Tl2InUI6 (R3, #146) by r²SCAN+U => n(Tl 6s) per atom summed over filled states 2.0, occupied Tl 6s band centre relative to the VBM -5.02 eV, n(Tl 6p) per atom summed over filled states 0.9, n(In 5s) per atom summed over filled states 1.9, occupied In 5s band centre relative to the VBM -3.35 eV, n(In 5p) per atom summed over filled states 0.9
K3PaF7 (Cm, #8) by r2SCAN meta-GGA => n(F 2p) per atom summed over filled states 5.6, occupied F 2p band centre relative to the VBM -6.33 eV
Ho(SeO3)Cl (Pnma) by r2SCAN meta-GGA => n(Ho 5d) per atom summed over filled states 1.2, occupied Ho 5d band centre relative to the VBM -2.69 eV, n(Se 4p) per atom summed over filled states 2.1, occupied Se 4p band centre relative to the VBM -4.56 eV, n(Cl 3p) per atom summed over filled states 5.5, occupied Cl 3p band centre relative to the VBM -1.15 eV
Ba2ZnF7 (C2/c, #15) by r2SCAN meta-GGA => n(Ba 5p) per atom summed over filled states 5.9, occupied Ba 5p band center relative to the Fermi level -8.43 eV, n(Zn 3d) per atom summed over filled states 9.8, occupied Zn 3d band center relative to the Fermi level -4.20 eV, n(F 2p) per atom summed over filled states 5.7, occupied F 2p band center relative to the Fermi level -1.40 eV
Lu(CH3ON)2(HCO2)3 (C2, #5) by r2SCAN meta-GGA => n(N 2p) per atom summed over filled states 4.1, occupied N 2p band centre relative to the VBM -5.27 eV, n(H 1s) per atom summed over filled states 0.7, occupied H 1s band centre relative to the VBM -6.07 eV, n(Lu 5d) per atom summed over filled states 1.2, occupied Lu 5d band centre relative to the VBM -4.13 eV
Cs3YTh2Te6 (C2/m, #12) by r²SCAN+rVV10 => n(Te 5s) per atom summed over filled states 1.7, occupied Te 5s band center relative to the Fermi level -12.01 eV, n(Te 5p) per atom summed over filled states 4.7, occupied Te 5p band center relative to the Fermi level -3.52 eV
AuSnSe (Pnma, #62) by r²SCAN+rVV10 => n(Au 5d) per atom summed over filled states 9.6, occupied Au 5d band center relative to the Fermi level -4.70 eV, n(Sn 5s) per atom summed over filled states 1.7, occupied Sn 5s band center relative to the Fermi level -7.03 eV, n(Sn 5p) per atom summed over filled states 2.1, n(Se 4p) per atom summed over filled states 4.5
ZrPd6In5 (Immm, #71) by r2SCAN meta-GGA => n(In 5p) per atom summed over filled states 2.2, occupied In 5p band center relative to the Fermi level -3.72 eV
C8H6O3W (P21/c, #14) by r²SCAN+rVV10 => n(O 2p) per atom summed over filled states 4.4, occupied O 2p band centre relative to the VBM -5.88 eV
Sr2CuAg3Sn4 (P-4m2, #115) by r2SCAN meta-GGA => n(Sn 5p) per atom summed over filled states 3.3, occupied Sn 5p band center relative to the Fermi level -2.49 eV
C42H18F8O4 (P-1, #2) by r²SCAN+rVV10 => n(C 2p) per atom summed over filled states 2.6, occupied C 2p band centre relative to the VBM -5.53 eV, n(H 1s) per atom summed over filled states 0.7, occupied H 1s band centre relative to the VBM -6.25 eV, n(O 2p) per atom summed over filled states 4.5, occupied O 2p band centre relative to the VBM -3.84 eV
bismuth orthoborate (BiBO3) (Pna21, #33) by r2SCAN meta-GGA => n(O 2p) per atom summed over filled states 4.9, occupied O 2p band centre relative to the VBM -2.90 eV
Sn3SbSe6 (P21/m, #11) by r²SCAN+rVV10 => n(Sn 5s) per atom summed over filled states 1.6, occupied Sn 5s band center relative to the Fermi level -6.88 eV, n(Sn 5p) per atom summed over filled states 1.9, n(Sb 5s) per atom summed over filled states 1.9, occupied Sb 5s band center relative to the Fermi level -8.82 eV, n(Sb 5p) per atom summed over filled states 2.4
silver tellurate (Ag2TeO4) (Pbam, #55) by r2SCAN meta-GGA => n(O 2p) per atom summed over filled states 5.0, occupied O 2p band center relative to the Fermi level -3.81 eV
Sc2MnPtC (P4/mmm) by r2SCAN meta-GGA => n(Sc 3d) per atom summed over filled states 1.8, occupied Sc 3d band center relative to the Fermi level -2.53 eV, n(Mn 3d) per atom summed over filled states 5.5, occupied Mn 3d band center relative to the Fermi level -3.03 eV, n(Pt 5d) per atom summed over filled states 9.1, occupied Pt 5d band center relative to the Fermi level -3.22 eV
Ba7Al(BO3)6 (R-3, #148) by r2SCAN meta-GGA => n(Ba 5p) per atom summed over filled states 5.9, occupied Ba 5p band center relative to the Fermi level -10.46 eV, n(Al 3p) per atom summed over filled states 0.8, occupied Al 3p band center relative to the Fermi level -5.07 eV, n(B 2p) per atom summed over filled states 1.1, occupied B 2p band center relative to the Fermi level -3.90 eV
K4IrO6 (R-3c, #167) by r2SCAN meta-GGA => n(K 3p) per atom summed over filled states 5.9, occupied K 3p band centre relative to the VBM -12.64 eV, n(Ir 5d) per atom summed over filled states 5.7, occupied Ir 5d band centre relative to the VBM -6.30 eV, n(O 2p) per atom summed over filled states 4.9, occupied O 2p band centre relative to the VBM -2.49 eV
RuBr2F6 (P-1, #2) by r²SCAN+rVV10 => n(Ru 4d) per atom summed over filled states 5.2, occupied Ru 4d band centre relative to the VBM -4.34 eV, n(Br 4p) per atom summed over filled states 4.4, occupied Br 4p band centre relative to the VBM -2.79 eV, n(F 2p) per atom summed over filled states 5.5, occupied F 2p band centre relative to the VBM -3.13 eV
BaGa2Al2 (P4/nmm, #129) by r2SCAN meta-GGA => n(Ba 5p) per atom summed over filled states 5.9, occupied Ba 5p band center relative to the Fermi level -13.67 eV, n(Ga 4s) per atom summed over filled states 1.1, occupied Ga 4s band center relative to the Fermi level -6.53 eV, n(Ga 4p) per atom summed over filled states 2.5, occupied Ga 4p band center relative to the Fermi level -2.91 eV
Co2ZrGe (Fm-3m, #225) by r2SCAN meta-GGA => n(Ge 4p) per atom summed over filled states 3.2, occupied Ge 4p band center relative to the Fermi level -4.07 eV
Li6Au5Cd (Immm, #71) by r2SCAN meta-GGA => n(Au 5d) per atom summed over filled states 9.8, occupied Au 5d band center relative to the Fermi level -4.51 eV, n(Cd 4d) per atom summed over filled states 10, occupied Cd 4d band center relative to the Fermi level -9.24 eV
LiAc3V2O9 (C2) by r²SCAN+U => n(Ac 6d) per atom summed over filled states 1.0, occupied Ac 6d band centre relative to the VBM -4.22 eV, n(Ac 5f) per atom summed over filled states 0.4, occupied Ac 5f band centre relative to the VBM -3.67 eV, n(V 3d) per atom summed over filled states 2.9, occupied V 3d band centre relative to the VBM -3.83 eV
KScCu2P2 (P-3m1, #164) by r2SCAN meta-GGA => n(P 3p) per atom summed over filled states 4.4, occupied P 3p band center relative to the Fermi level -3.63 eV
TiV5 (C2/m) by r2SCAN meta-GGA => n(Ti 3d) per atom summed over filled states 3.0, occupied Ti 3d band center relative to the Fermi level -1.50 eV, n(V 3d) per atom summed over filled states 4.0, occupied V 3d band center relative to the Fermi level -1.51 eV
Ga2TeS2 (Cc) by r²SCAN+rVV10 => n(Ga 4s) per atom summed over filled states 1.0, occupied Ga 4s band centre relative to the VBM -7.32 eV, n(Ga 4p) per atom summed over filled states 1.7, n(Te 5s) per atom summed over filled states 1.7, occupied Te 5s band centre relative to the VBM -10.65 eV, n(Te 5p) per atom summed over filled states 4.1
Fe2Al4Si5O18 (Cccm) by r²SCAN+U => n(O 2p) per atom summed over filled states 5.2, occupied O 2p band centre relative to the VBM -4.38 eV
Sc2Hf4Sn3N3 (C2/c, #15) by r2SCAN meta-GGA => n(Sc 3d) per atom summed over filled states 1.8, occupied Sc 3d band center relative to the Fermi level -2.81 eV, n(Hf 5d) per atom summed over filled states 2.8, occupied Hf 5d band center relative to the Fermi level -3.30 eV, n(Sn 5s) per atom summed over filled states 1.4, occupied Sn 5s band center relative to the Fermi level -8.00 eV
Ba3Bi6GeSe13 (P21/m) by r²SCAN+rVV10 => n(Ba 5p) per atom summed over filled states 6.0, occupied Ba 5p band centre relative to the VBM -12.64 eV, n(Bi 6s) per atom summed over filled states 2.0, occupied Bi 6s band centre relative to the VBM -10.34 eV, n(Bi 6p) per atom summed over filled states 2.3, n(Ge 4s) per atom summed over filled states 1.9
La3Al9Ge2 (Immm, #71) by r2SCAN meta-GGA => n(La 5d) per atom summed over filled states 2.4, occupied La 5d band center relative to the Fermi level -2.62 eV, n(La 4f) per atom summed over filled states 0.2, occupied La 4f band center relative to the Fermi level -1.49 eV, n(Al 3p) per atom summed over filled states 2.0, occupied Al 3p band center relative to the Fermi level -3.37 eV
HfZr4Ag (P4/mmm) by r2SCAN meta-GGA => n(Hf 5d) per atom summed over filled states 3.0, occupied Hf 5d band center relative to the Fermi level -1.47 eV, n(Zr 4d) per atom summed over filled states 3.1, occupied Zr 4d band center relative to the Fermi level -1.45 eV, n(Ag 4d) per atom summed over filled states 9.7, occupied Ag 4d band center relative to the Fermi level -5.37 eV
HgFePuO6 (P-31c) by r²SCAN+U => n(Pu 5f) per atom summed over filled states 4.7, occupied Pu 5f band centre relative to the VBM -2.18 eV, n(O 2p) per atom summed over filled states 4.7, occupied O 2p band centre relative to the VBM -2.68 eV
V12PdGa3 (Pmmm) by r2SCAN meta-GGA => n(Ga 4p) per atom summed over filled states 2.7, occupied Ga 4p band center relative to the Fermi level -2.93 eV